Computed values

a hydrogen-like model (on r²SCAN's band mass) gives H in an interstitial position (H_i) in vysotskite (PdS) (space group P4_2/m) (remark: a hydrogen-like estimate) a defect donor level below the conduction band edge of 0.02 eV and a depth ΔE of the deepest defect level from the closer of E_c and E_v of 0.02 eV. GGA-PBEsol gives NbRh2 (space group Cmmm) a frequency of the lowest Γ-point optical mode (negative values denote imaginary frequencies) of 106.0 cm⁻¹.